DFT results

HSE06 run on MgCd2ZnSi4As8 (P-4) finished: theoretical E_gap = 1.81 eV
PET-OMat-S (machine-learned potential) run on monoclinic Sr5MgS6 (C2/m), -1.2% uniaxial deformation along [010] finished: min. optical phonon freq. at Γ (imag. as negative) = 88.91 cm-1
r2SCAN+rVV10 shifted to the HSE06 gap run on triclinic C18H28Br2O2 (P-1) finished: refractive index in the long-wavelength limit = 1.69, electronic dielectric constant = 2.86, optical constant n at 589 nm = 1.72, birefringence in the long-wavelength limit = 0.227, birefringence at 589 nm = 0.261, Abbe value = 29
r²SCAN run on monoclinic Hf2Ta4C3P3 (C2/c) finished: elastic modulus c46 = 0.2 GPa
r2SCAN0 run on scheelite-type strontium molybdate(VI) (remark: the highest of several in any direction) finished: wavenumber of the LO mode at the zone centre = 960 cm-1
r2SCAN+rVV10 run on Ga2Te3 (Cc), (13-3) surface finished: surface energy per unit area = 0.49 J/m^2
r2SCAN+rVV10 run on tetragonal BiCu2InSe4 (I-42m) finished: E_form = -0.34 eV/atom
r²SCAN run on tetragonal CsSn (I41/acd) finished: effective hole mass parallel to the ab plane = 1.2 m_0, m*_h,∥c = 0.84 m_0
r2SCAN+rVV10 run on orthorhombic CdZnSe2 (Pmn21) finished: Bader partial charge averaged over Cd sites = 0.81 e, Bader partial charge averaged over Zn sites = 0.84 e, Bader partial charge averaged over Se sites = -0.82 e
r²SCAN run on tetragonal Pd5AuBi4 (I4) (remark: elastically unstable) finished: elastic modulus c16 = -28.9 GPa
PBEsol run on rhombohedral Sr2AuAs (R-3m) finished: min. optical phonon freq. at Γ (imag. as negative) = 62.07 cm-1
r²SCAN run on tetragonal Nb5B2P (I4/mcm) finished: (ρλ)_max (worst transport axis) = 26.1 ×10⁻¹⁶ Ω m²
PBEsol run on triclinic Ba2BiNbO6 (P-1) finished: m_e* = 0.48 m_0
r2SCAN+rVV10 with HSE06 band edges run on orthorhombic Ba2CaBi2 (Cmc21), missing Bi atom, 4a site at x = 0, y = 0.18, z = 0.74, growth conditions giving the lowest defect formation energy finished: formation energy with the Fermi level at midgap = 1.30 eV
r²SCAN run on monoclinic Na2RhO3 (C2/m) finished: magnetic moment on the rhodium atom = 0.49 Bohr magnetons
r²SCAN run on y-YDS finished: peak center of the strongest Raman line = 915 cm-1, area percentage of the strongest Raman peak = 18, Raman efficiency of the strongest peak = 28 ×10⁻⁹ per cm per sr, spectrally integrated Raman efficiency (all bands) = 150 ×10⁻⁹ per cm per sr, average ion-clamped dielectric constant = 3.10